Compound; Space group; Case; Theory; Remark; Result
MgF₂(101)/WSe₂(0001) junction; -; -; r2SCAN+rVV10; -; "interfacial work of separation 0.28 J/m^2; d_min (film–substrate) 3.07 Å; interfacial dipole 0.26 eV"
rhombohedral Ag1 O12 P3 Sn2; No. 167; conduction-band electrons; r2SCAN + SOC; -; "thermopower at 600 K for a doping level of 1e+18 cm⁻³ -471 μV K⁻¹; thermopower at 600 K for a doping level of 1e+19 cm⁻³ -276 μV K⁻¹; thermopower at 600 K for a doping level of 1e+20 cm⁻³ -108 μV K⁻¹"
orthorhombic Cd1 Cs1 Lu1 Te3; No. 63; -; HSE06; -; theoretical smallest valence-to-conduction band separation at the same k-point 2.27 eV
rhombohedral Mn1 S3 Ti1; No. 148; -; r2SCAN and HSE06; -; "frequency of the strongest IR mode 244 1/cm; highest infrared intensity among the vibrational modes 2550 km/mol; total integrated IR intensity 6629 km/mol; max. polar LO freq. 403 1/cm"
wurtzite aluminum nitride; No. 186; interstitial Ti (Tiᵢ), in the growth that favours it most; r2SCAN with HSE06 band edges; -; defect formation energy ΔH_D,q (q = -2, E_F = E_V) 22.02 eV
glassy Si₀.₆₁Mg₀.₂₈Al₀.₁₁O₁.₆₆₅; -; -; r2SCAN+rVV10; a learned potential made the glass; "amorphous limit of thermal conductivity (Cahill–Pohl) at room temperature 1.2 W m-1 K-1; high-temperature k_min from the Cahill model 1.4 W m-1 K-1; longitudinal speed of sound 6.32 km/s; shear-wave velocity V_S 3.64 km/s"
hexagonal Al1 Hf2 Ir3; No. 194; -; r²SCAN; -; "ε_2 at 3 eV excluding the intraband (Drude) term 17; ε_2 at 5 eV excluding the intraband (Drude) term 9.0"
tetragonal Mg5 Sc1; No. 123; -; r²SCAN; -; mass density 2.02 g cm⁻³